DFT results

DFT (r2SCAN) run on Mg₂Sc₃Pd₃ (P6₃/mcm), substitutional Ti on the Sc site, 1/12 substitution finished: substitution energy = 0.91 eV
hybrid DFT (HSE06) run on Hg₃ZnSe₂Te₂ (Pm), substitutional As on the Te site (next to 4 Hg), 1/8 substitution (remark: doubtful: it includes the strain energy of another functional's geometry) finished: substitution energy = 1.03 eV
hybrid DFT (HSE06) run on La₅Ru₂Ga (Fmmm), substitutional Pb on the Ga site, 1/4 substitution (remark: doubtful: the cells may differ in a second way, such as a distortion that only some of them made, so their differences needn't come from the stated change) finished: substitution energy = -0.70 eV
r²SCAN+SOC run on Sr₄YSe₅ (I4/m), substitutional Zr on the Sr site, 1/16 substitution (remark: doubtful: it includes the strain energy of another functional's geometry) finished: substitution energy = 2.85 eV
BLYP run on Ba₂SrMgO (P4/mmm), substitutional Ca on the Ba site, 1/12 substitution (remark: doubtful: it includes the strain energy of another functional's geometry) finished: substitution energy = 0.00 eV
rVV10 run on La₃BiSe₂ (P-3m1), substitutional Te on the Se site, 1/8 substitution (remark: doubtful: it includes the strain energy of another functional's geometry) finished: substitution energy = 0.86 eV
DFT (PBEsol) run on Ca2B2SiO7 (P-421m), S substituting for O (next to 2 B), 1 in 28 finished: substitution energy = 6.22 eV
SevenNet-l3i5 (machine-learned potential) run on In₃BAs₂Sb₂ (P1), substitutional Fe on the In site (site 1 of 3), 1/12 substitution finished: substitution energy = 1.10 eV
DFT (PBEsol) run on ScIn2Al2N5 (Imm2), Pb substituting for Al, 1 in 10 finished: substitution energy = 4.98 eV
r²SCAN+rVV10 run on ZrNb₂CN₂ (P-3m1), substitutional Pb on the Zr site, 1/4 substitution finished: substitution energy = 6.64 eV
r²SCAN+SOC run on Ba2AlTe4 (P21/m), Br substituting for Te (site 1 of 3), 1 in 16 (remark: doubtful: it includes the strain energy of another functional's geometry) finished: substitution energy = -0.94 eV
MACE-MPA-0 (machine-learned potential) run on Cu₂MnGaSe₄ (I-42m), substitutional Ge on the Ga site, 1/4 substitution finished: substitution energy = 0.79 eV
rMS-RPBEl run on hR24-WB₃, substitutional P on the B site, 1/24 substitution (remark: doubtful: it includes the strain energy of another functional's geometry) finished: substitution energy = 2.60 eV
DFT (PBEsol) run on Ta₂Co (I4/mcm), substitutional Fe on the Co site, 1/8 substitution finished: substitution energy = 0.34 eV
vdW-DF2 run on CsAgCl₃ (I4/mmm), substitutional Ba on the Cs site, 1/6 substitution finished: substitution energy = -3.04 eV
DFT (PBEsol) run on Mg₂PN₃ (Cmc2₁), substitutional Ti on the Mg site, 1/12 substitution finished: substitution energy = 1.65 eV
PET-OMat-S (machine-learned potential) run on Y₄Se₃O₂ (C2/m), substitutional S on the Se site (6-fold site), 1/9 substitution finished: substitution energy = -0.56 eV
LAK run on pyrite-type SiN₂, substitutional As on the Si site, 1/8 substitution (remark: doubtful: it includes the strain energy of another functional's geometry) finished: substitution energy = 6.14 eV
hybrid DFT (HSE06) run on Ca2RuIr3Si4 (P-4m2), Y substituting for Ca, 1 in 8 finished: substitution energy = -1.18 eV
DFT-LDA run on antiperovskite Sr₃SnO, substitutional Te on the Sn site, 1/8 substitution (remark: doubtful) finished: substitution energy = -0.39 eV
rVV10 run on SnSb₂Te₄ (R-3m), substitutional Na on the Sb site, 1/8 substitution finished: substitution energy = -0.78 eV
PET-MAD-S 1.6 (machine-learned potential) run on Ba3Au2Zn2P4 (P-3m1), Hg substituting for Zn, 1 in 8 finished: substitution energy = 0.87 eV
DFT (r2SCAN) run on Cs₂AgNbS₄ (P-1), substitutional Au on the Ag site, 1/4 substitution finished: substitution energy = 0.39 eV
r²SCAN+rVV10 run on Ta3B2 (P4/mbm), Fe substituting for Ta (12-fold site), 1 in 18 finished: substitution energy = 0.68 eV
MACE-MPA-0 (machine-learned potential) run on VNi2Ga (Fm-3m), W substituting for V, 1 in 8 finished: substitution energy = 1.04 eV
hybrid DFT (HSE06) run on In₅S₈ (I-4m2), substitutional Al on the In site (4-fold site), 1/10 substitution finished: substitution energy = -0.92 eV
hybrid DFT (HSE06) run on Nb₅Si₃ (Fmmm), substitutional Sr on the Nb site (site 1 of 3), 1/20 substitution finished: substitution energy = 5.78 eV
PBEsol+D3(BJ) run on Na₃TeH (P6₃/mmc), substitutional Se on the Te site, 1/6 substitution (remark: doubtful: it includes the strain energy of another functional's geometry) finished: substitution energy = -0.22 eV
hybrid DFT (HSE06) run on Pt₂Si (P31m), substitutional Co on the Pt site (4-fold site), 1/18 substitution finished: substitution energy = 1.36 eV
MACE-MPA-0 (machine-learned potential) run on Pd3Au2Cu3 (Pmmm), Pt substituting for Pd (site 2 of 3), 1 in 12 finished: substitution energy = 0.11 eV
hybrid DFT (HSE06) run on Pb3O4 (Pbam), Ta substituting for Pb (site 1 of 2), 1 in 12 (remark: doubtful: it includes the strain energy of another functional's geometry) finished: substitution energy = -6.87 eV
hybrid DFT (HSE06) run on TiWRu₃Co₃ (P-4m2), substitutional Zr on the Ti site, 1/4 substitution finished: substitution energy = 0.28 eV